First-principles data

Na2PdH4 [No. 139]; r2SCAN; calculated band gap Eg 2.50 eV
crystalline MoWN2 gate electrode on a-HfSiO4, with 2 O/nm² at the interface; r²SCAN with HSE06 band edges (remark: a learned potential made the glass; doubtful); ΦBp 4.17 eV
B2 TiRe, Mn as a dilute alloying solute; r2SCAN (remark: it replaces Re; with a chemical potential of -0.52 eV for the replaced atom); heat of solution with respect to the pure elemental solute -0.20 eV
β-NaTiP2O7; r²SCAN+U; calculated band gap Eg 1.95 eV
Nb7Mo [No. 123]; AM05; calculated band gap Eg 0.00 eV
Mn2ZrSnO6 [No. 146]; HSE06; calculated smallest valence-to-conduction band separation at the same k-point 3.83 eV; calculated SOC-corrected band gap 3.71 eV
anatase (TiO2), Mo at the Ti position; r²SCAN with HSE06 band edges (remark: further charges may be stable); zero-phonon energy for hole capture at a centre of charge +1 2.89 eV; Franck–Condon relaxation energy on hole trapping by the +1 charge state 0.80 eV; mean phonon energy Eph for capture of a hole by the +1 charge state 83 meV; lower limit of the Huang-Rhys parameter for hole capture at q = +1 9.7; classical hole capture barrier (q = +1) 1.35 eV; emission peak energy for radiative hole capture in charge state +1 2.08 eV
Ti5In4Ga [P4/mmm]; r2SCAN; logarithmic derivative of the magnetic moment with respect to volume 2.86; bulk modulus of elasticity 99.9 GPa
GeSi3C [No. 166]; PET-OMat-S (machine-learned potential); V/N 17.4 Å³ per atom
Li3CaZn8 [No. 156]; r2SCAN; formation energy from the elements -0.21 eV/atom
ScY2GaN4 [No. 65]; SevenNet-l3i5 (machine-learned potential); bulk modulus 163 GPa
NbMoO4 [No. 65]; HSE06; maximum absolute local magnetic moment on Mo (atomic-sphere integration) 1.65 μ_B
chalcopyrite MgSnAs2, hole carriers; HSE06+SOC; thermoelectric power at 600 K and a carrier density of 1e+18 cm⁻³ 580 μV/K; thermoelectric power at 600 K and a carrier density of 1e+19 cm⁻³ 385 μV/K; thermoelectric power at 600 K and a carrier density of 1e+20 cm⁻³ 208 μV/K; thermoelectric power at 600 K and a carrier density of 1e+21 cm⁻³ 86 μV/K
amorphous 68.4HfO2–31.6Y2O3 (mol%); r²SCAN+rVV10 (remark: a learned potential made the glass; this method failed its lab check; its conductivities tend to be low); κAF at 600 K 0.998 W m⁻¹ K⁻¹
Rb2CaCd2S4 [No. 12]; r²SCAN+rVV10; m* of holes at 4° from the c-axis 0.46 m0; hole effective mass mh* at 4° from the (100) normal 3.7 m0; hole effective mass along the b axis 5.2 m0
K3La(AsO4)2 [P21]; r2SCAN (remark: signs depend on the cell's orientation); electro-optical coefficient r22 0.85 pm/V; electro-optical coefficient r12 -0.46 pm/V; electro-optical coefficient r32 0.24 pm/V; electro-optical coefficient r52 0.22 pm/V; electro-optical coefficient r41 0.21 pm/V; electro-optical coefficient r43 0.12 pm/V
Sc3RuZn2 [Cmmm]; r2SCAN; real part of the relative permittivity at 633 nm 4.6; absorptive part ε2 of the complex permittivity for 633 nm light 18
FeCo3Pd3 [No. 44], under 4 GPa; PBEsol; a 2.624 Å; unit-cell parameter b 3.521 Å; c lattice constant 18.59 Å; crystallographic density Dx 10.67 g/cm3; average nearest-neighbor distance 2.474 Å; shortest Co–neighbor distance in the first coordination shell 2.340 Å
Ti3Nb3Bi2 [No. 155]; r2SCAN; formation energy from the elements -0.11 eV/atom
Pd2GeO6 [No. 12], conduction electrons; r²SCAN+SOC; thermoelectric power at 300 K and a carrier density of 1e+18 cm⁻³ -509 μV/K; thermoelectric power at 300 K and a carrier density of 1e+19 cm⁻³ -314 μV/K; thermoelectric power at 300 K and a carrier density of 1e+20 cm⁻³ -142 μV/K; thermoelectric power at 300 K and a carrier density of 1e+21 cm⁻³ -68 μV/K
C14 TiCr2, under 3 GPa; r2SCAN; electronic DOS in a window of about ±0.4 eV centered on the Fermi energy 0.662 states/eV per atom
Y4AsSe3 [I4/mmm]; r2SCAN; wavelength of the dip in reflectivity 530 nm; dip reflectivity R_dip 7 %
SiSn (Sn fraction 0.03125)/SiGe (Ge fraction 0.25) (substrate: Si0.75Ge0.25(001)); HSE06+SOC; conduction band discontinuity ΔEc (positive if higher in Si0.75Ge0.25) 0.133 eV; valence band discontinuity ΔEv (positive if higher in Si0.96875Sn0.03125) -0.095 eV; calculated energy gap of Si0.96875Sn0.03125 0.982 eV; calculated energy gap of Si0.75Ge0.25 1.020 eV
Ba2Au3SnSb4 [No. 21], Y at the Ba position, 1 out of 6; SOGGA11; electronic DOS in a window of about ±0.4 eV centered on the Fermi energy 0.320 states/eV per atom
Ti2Rh [No. 63]; r2SCAN; mean Rh Bader volume 21.9 Å3
C14H12O4S [Cc]; r²SCAN+rVV10 shifted to the HSE06 gap; long-wavelength refractive index 1.83; high-frequency relative permittivity 3.37; index of refraction at 589 nm 1.91; long-wavelength birefringence 0.336; Δn at 589 nm 0.394; Vd 14
TaAs2 [C2/m]; CHGNet 0.3.0 (machine-learned potential); V/N 18.5 Å³ per atom
La3Mg7Pd4 [C2/m]; r2SCAN; mean La Bader volume 25.2 Å3; mean Mg Bader volume 10.7 Å3; mean Pd Bader volume 41.9 Å3
Y5Ga2As [No. 140]; r2SCAN; electric field gradient (EFG) Vzz at gallium nuclei -5.56 ×10²¹ V/m²; EFG asymmetry (Ga) 0.10; absolute value of eQV_zz/h at the gallium nucleus 23.0 MHz; highest-frequency Ga NQR line 11.5 MHz; electric field gradient (EFG) Vzz at arsenic nuclei -5.30 ×10²¹ V/m²; EFG asymmetry (As) 0.00
V3S4 [P63/m], at 300 K; r2SCAN; lattice thermal conductivity along the a axis 3.7 W m⁻¹ K⁻¹; lattice contribution to the b-axis thermal conductivity 3.7 W m⁻¹ K⁻¹; c-axis lattice thermal conductivity 8.8 W m⁻¹ K⁻¹
La2AgIn [No. 123]; r2SCAN; reflectivity (450 nm) 56 %; reflectivity (550 nm) 56 %; reflectivity (633 nm) 58 %; reflectivity (650 nm) 58 %
La2Ni3InSi4 [P-4m2]; r2SCAN; σ_abs/V for a small spherical nanoparticle in water at λ = 400–700 nm 14 μm²/μm³; σ_abs/V for a small spherical nanoparticle in water at λ = 700–1350 nm 6.6 μm²/μm³